Calculated properties

Q: What does PBEsol+SOC give for CsMnSb (space group P4/nmm)?
A: The net spin moment is 0.00 μB/atom.

Q: What does r2SCAN meta-GGA give for Mg2AgAl3 (space group R-3m)?
A: The Ag 4d projected DOS at the Fermi level (states/eV per Ag atom) is 0.068 and the Al 3p projected DOS at the Fermi level (states/eV per Al atom) is 0.35.

Q: What does DD-RSH-CAM give for fluorine substituting for selenium (FSe) in Bi4Se3S3 (space group Pmc2_1) (Wyckoff position 2a (0, 0.05, 0.71))?
A: The donor level (0/+) above Ev is 1.61 eV and the donor level (0/+) below Ec is 0.00 eV.

Task: estimate the HSE06+SOC result for positive charge carriers (holes) in KNaTeO3·3H2O (space group P31c).
Answer: thermopower at 600 K for a doping level of 1e+18 cm⁻³ 784 μV K⁻¹, thermopower at 600 K for a doping level of 1e+19 cm⁻³ 585 μV K⁻¹, thermopower at 600 K for a doping level of 1e+20 cm⁻³ 386 μV K⁻¹ and thermopower at 600 K for a doping level of 1e+21 cm⁻³ 182 μV K⁻¹

Q: What does r²SCAN+U give for Bi2CoSbO8 (space group Cmmm)?
A: The shear modulus μ is 71.0 GPa, the elastic modulus (E) is 186 GPa, the Poisson ratio is 0.31, the mass per unit volume is 7.82 g/cm³, the modulus of hydrostatic compression is 162 GPa and the universal anisotropy index A^U is 1.8.

Task: estimate the r²SCAN+rVV10 result for BiAsSe (space group C2/m).
Answer: theoretical Eg (with SOC) 0.00 eV

Q: What does r²SCAN+SOC give for Ca2Mg3H10 (space group C2/m)?
A: The hole-band spin splitting is 0.00 meV, the coefficient α of the SOC-induced valence-band spin splitting is 0.00 eV Å, the spin splitting ΔCB is 0.00 meV and the k-linear conduction-band spin-splitting coefficient is 0.00 eV Å.

Q: What does r2SCAN meta-GGA give for Ca2CuAuAs2 (space group P-6m2)?
A: The Ca 3d projected DOS at the Fermi level (states/eV per Ca atom) is 0.022, the Cu 3d projected DOS at the Fermi level (states/eV per Cu atom) is 0.004, the Au 5d projected DOS at the Fermi level (states/eV per Au atom) is 0.010, the As 4s projected DOS at the Fermi level (states/eV per As atom) is 0.001 and the As 4p projected DOS at the Fermi level (states/eV per As atom) is 0.021.